DFT-PBEsol run on InP finished: a-axis length = 5.879 Å, theoretical density = 4.765 g/cm^3, mean nearest-neighbor separation = 2.546 Å, mean interatomic distance between indium and its 4 nearest neighbouring atoms = 2.546 Å [experimental value: a = 5.869 Å (sphalerite, 291.15 K), density 4.787 g/cm³ (300 K)]
DFT-r2SCAN run on CaNi3Si2 (P6/mmm) finished: theoretical density = 5.47 g/cm^3, energy of cohesion = 4.82 eV/atom, electronic density of states at the Fermi level N(EF) = 0.66 per eV per atom
DFT-r2SCAN run on MnOs (Pm-3m) finished: theoretical density = 15.13 g/cm^3, energy of cohesion = 5.73 eV/atom, electronic density of states at the Fermi level N(EF) = 0.44 per eV per atom
DFT-PBEsol run on rocksalt LiCl (Fm-3m), +1.2% biaxial strain parallel to (001) finished: E_strain = 0.797 meV atom⁻¹, average in-plane normal stress (+ tensile, − compressive) = 0.791 GPa
rSCAN run on Bi2Ni2ScY (P-4m2) finished: calculated E_gap = 0.25 eV
PBEsol+DMFT at 600 K with a fixed double counting run on GaNiMnMg (F-43m), double counting: fixed, kelvin: 600 finished: DMFT magnetic-ion character of the band-edge states (lesser of the two edge values, 0 if there is no gap or a broad band defines it) = 0.0 %
r2SCAN+rVV10 run on CrK2As (Cmcm) finished: me* = 1.93 m_0
DFT-r2SCAN run on FeCl3 (Cm) finished: calculated E_gap = 0.67 eV
DFT-PBE run on Zr2Mg2Li3B2 (P-6m2) finished: theoretical density = 2.74 g/cm^3, decomposition energy (negative if stable) = 34 meV atom⁻¹, energy of cohesion = 3.97 eV/atom, electronic density of states at the Fermi level N(EF) = 0.40 per eV per atom
r2SCAN+U run on Cr3F7 (P-1) finished: atomic volume = 13.6 Å^3/atom
DFT-r2SCAN run on Tc2LuSi2 (I4/mmm) finished: atomic volume = 16.6 Å^3/atom
DD-r2SCANH with spin-orbit coupling run on trigonal Mg3As2 finished: calculated E_gap = 1.85 eV [experimental value: Mg3As2 (cubic, Ia-3): band gap 2.6 eV]
DFT-r2SCAN run on Cr3GaS6 (R3) finished: effective hole mass mh* along the direction of largest mass = 1.59 m_0, splitting between the top two valence bands at the VBM = 0.23 eV, closest approach in energy of the next band to the lowest conduction band in the vicinity of the CBM = 0.22 eV, minimum VB1–VB2 splitting over states near the VBM = 0.14 eV
DFT-r2SCAN run on BePt2Zr3 (Fd-3m) (remark: the magnetic order is undecided) finished: magnetic moment per atom = 0.00 μB/atom
DFT-HSE06 run on NaNbN2 (R-3m) finished: calculated minimum vertical gap between the valence and conduction bands = 2.23 eV
DFT-r2SCAN run on VW3 (Fm-3m) finished: N(E) within ~0.4 eV of EF = 0.421 states/eV per atom
DFT-PBEsol run on BiPdZr (F-43m) finished: atomic volume = 22.4 Å^3/atom
RPBE run on AuIn2 (Fm-3m), +3% biaxial strain in the (111) plane, other dimensions held finished: min. optical phonon freq. at Γ (imag. as negative) = 86.99 cm⁻¹
DFT-r2SCAN run on Pa2O5 (I4/m) finished: magnetic moment per atom = 0.00 μB/atom
revTPSS run on SrLaFe2O6 (R32) finished: calculated E_gap = 0.00 eV
DFT-r2SCAN run on Li9Zn2P2F7 (Cmcm) finished: atomic volume = 10.7 Å^3/atom
DFT-r2SCAN run on GaNbTi4Te2 (C2/m) finished: theoretical density = 7.19 g/cm^3, energy of cohesion = 4.61 eV/atom, electronic density of states at the Fermi level N(EF) = 0.87 per eV per atom
DFT-PBEsol run on Ni2Lu Laves phase finished: B0 = 147 GPa
DFT-r2SCAN run on MoSc3C4 (Immm) finished: theoretical density = 4.85 g/cm^3, energy of cohesion = 6.51 eV/atom, electronic density of states at the Fermi level N(EF) = 0.36 per eV per atom